Computed values

formula, symmetry, method, perceptual lightness L*, a* coordinate in CIELAB color space, CIELAB b*, C* (CIELAB color)
Ti3TaMn, C2/m, r²SCAN, 81, 0.00, 1, 1
Ni₂TaTe₂, Pnma, r2SCAN+rVV10, 74, 1, 2, 2
Ti5Mo3, Pmm2, r²SCAN, 80, 0.00, 3, 3
Ga₄Zn₇Sr₃, C2/m, r²SCAN, 84, -1, 3, 3
Mo2GaC MAX phase, P63/mmc, r²SCAN, 73, 12, 0.00, 12
Sn₅In₆Sr, Immm, r²SCAN, 92, -1, -1, 1
Ga₄Ir₂Mn, R3̄m, r²SCAN, 76, 5, 10, 11
EuInN, P4/nmm, r²SCAN, 76, 2, 17, 17
ScNi2Ag, P4/mmm, r²SCAN, 83, 0.00, 4, 4
RhLa₂Te, P2₁/m, r2SCAN+rVV10, 68, 1, -3, 4
Nb₂Ta₂Ti, C2/m, r²SCAN, 75, 6, -1, 6
Y4CuZn2Al, R-3m, r²SCAN, 76, -1, 0.00, 1
PtSc₂, Pnma, r²SCAN, 75, 1, 12, 12
AlInPt₄Y₂, P3̄m1, r²SCAN, 76, 3, 7, 7
RhIrSi, F-43m, r²SCAN, 83, 1, 8, 8
Ca6RhAu2, P-62m, r²SCAN, 82, -2, 5, 5
Au₃FeSc₄, P4/mmm, r²SCAN, 69, 10, 7, 13
Ga₂CuY₂, P4/mbm, r²SCAN, 75, 6, 4, 7
AlWNb₆, Amm2, r²SCAN, 83, 0.00, 7, 7
Sc2Pt3Ge2, Pbam, r²SCAN, 77, 1, 5, 5
BiPd₂Mg₂, P4/mbm, r²SCAN, 88, -2, 8, 8
double perovskite OsMgSr₂O₆, -, r²SCAN, 50, 0.00, -13, 13
Rh₉VTi₂, P4/mmm, r²SCAN, 87, -1, -3, 3
In₃RuSc₂, P6₃/mmc, r²SCAN, 78, 0.00, 2, 2